RuSi4P4 [P1] by r2SCAN+rVV10 → ρ_calc 3.72 g/cm3, energy above the convex hull of competing phases -85 meV/atom, cohesive energy 4.88 eV/atom
FeAlTiO5 [Cmc21] by r2SCAN+U → ρ_calc 4.05 g/cm3, energy above the convex hull of competing phases 37 meV/atom
AgGa3SiSe2 [R3m] by DFT-PBE → ρ_calc 5.13 g/cm3, cohesive energy 3.04 eV/atom, total DOS at the Fermi energy 0.13 per eV per atom
LuMg2 [Fd-3m] by DFT (r2SCAN) → ρ_calc 5.01 g/cm3, energy above the convex hull of competing phases -8 meV/atom, cohesive energy 2.63 eV/atom, total DOS at the Fermi energy 0.81 per eV per atom
LaPt2Al3 [P6/mmm] by r2SCAN+rVV10 → ρ_calc 9.17 g/cm3, energy above the convex hull of competing phases 67 meV/atom, cohesive energy 5.65 eV/atom, total DOS at the Fermi energy 0.49 per eV per atom
Ta2NbC3 [P63/mmc] by DFT (r2SCAN) → ρ_calc 11.98 g/cm3, energy above the convex hull of competing phases 63 meV/atom, cohesive energy 8.16 eV/atom, total DOS at the Fermi energy 0.31 per eV per atom
LaBN2 [I4/mcm] by r2SCAN+rVV10 → ρ_calc 5.53 g/cm3, cohesive energy 6.46 eV/atom
VO2 [P21/c] by DFT-PBE → ρ_calc 4.91 g/cm3, energy above the convex hull of competing phases 123 meV/atom, cohesive energy 6.12 eV/atom, total DOS at the Fermi energy 0.26 per eV per atom [observed: density = 4.65 g/cm³, cohesive energy = 5.96 eV per atom (heats of formation)]
tin hexathiohypodiphosphate [C2/m] by r2SCAN+rVV10 → ρ_calc 3.26 g/cm3, energy above the convex hull of competing phases 44 meV/atom, cohesive energy 3.63 eV/atom [observed: Sn2P2S6 (monoclinic, second modification): density = 3.57 g/cm³ (X-ray density)]
ScZrCu2 [P4/mmm] by DFT (r2SCAN) → ρ_calc 6.38 g/cm3, energy above the convex hull of competing phases 36 meV/atom, cohesive energy 4.56 eV/atom, total DOS at the Fermi energy 0.69 per eV per atom
BaCaP2S6 [Pc] by DFT-PBE → ρ_calc 2.87 g/cm3, energy above the convex hull of competing phases 12 meV/atom, cohesive energy 4.03 eV/atom
Ta2RuB2 [P4/mbm] by DFT-PBE → ρ_calc 13.50 g/cm3, energy above the convex hull of competing phases 37 meV/atom, cohesive energy 7.78 eV/atom, total DOS at the Fermi energy 0.39 per eV per atom
Ta3N4 [Pm-3m] by DFT-PBEsol → ρ_calc 12.86 g/cm3, total DOS at the Fermi energy 0.22 per eV per atom
NbMoSeS2 [P-1] by DFT (r2SCAN) → ρ_calc 5.98 g/cm3, energy above the convex hull of competing phases 55 meV/atom, cohesive energy 5.09 eV/atom, total DOS at the Fermi energy 0.32 per eV per atom
SrMnFe3As3 [P4/nmm] by DFT-PBE → ρ_calc 6.66 g/cm3, energy above the convex hull of competing phases 48 meV/atom, cohesive energy 4.02 eV/atom, total DOS at the Fermi energy 0.81 per eV per atom
Rb2NiP2 [Immm] by DFT (r2SCAN) → ρ_calc 3.60 g/cm3, energy above the convex hull of competing phases 74 meV/atom, cohesive energy 3.08 eV/atom, total DOS at the Fermi energy 0.31 per eV per atom
HfClF3 [P21/m] by rev-vdW-DF2 → ρ_calc 5.22 g/cm3, energy above the convex hull of competing phases 66 meV/atom
PrCoSi3 [I4mm] by DFT (r2SCAN) → ρ_calc 5.75 g/cm3, energy above the convex hull of competing phases 8 meV/atom, total DOS at the Fermi energy 0.35 per eV per atom
CuGaCl4 [P-43n] by DFT (r2SCAN) → ρ_calc 2.36 g/cm3, energy above the convex hull of competing phases 11 meV/atom, cohesive energy 3.09 eV/atom
rutile-type chromium(IV) oxide by r2SCAN+U → ρ_calc 4.90 g/cm3, energy above the convex hull of competing phases -36 meV/atom, total DOS at the Fermi energy 0.14 per eV per atom [observed: density = 4.8 g/cm³ (powder)]
ScRhAl5 [P4/mmm] by DFT (r2SCAN) → ρ_calc 3.98 g/cm3, cohesive energy 4.59 eV/atom, total DOS at the Fermi energy 0.297 per eV per atom
LiTlHPO3 [P3] by r2SCAN+rVV10 → ρ_calc 4.58 g/cm3, energy above the convex hull of competing phases 52 meV/atom, cohesive energy 4.39 eV/atom [observed: LiTlHPO3 (monoclinic, C2): density = 4.91 g/cm³ (single crystal)]
PbSiAs2 [I-42d] by r2SCAN+rVV10 → ρ_calc 6.49 g/cm3, cohesive energy 3.52 eV/atom
BGGSe [P1] by r2SCAN+rVV10 → ρ_calc 5.15 g/cm3, energy above the convex hull of competing phases -6 meV/atom, cohesive energy 3.84 eV/atom [observed: BaGa2GeSe6 (trigonal, R3): density = 5.201 g/cm³ (calculated from lattice parameters, X-ray)]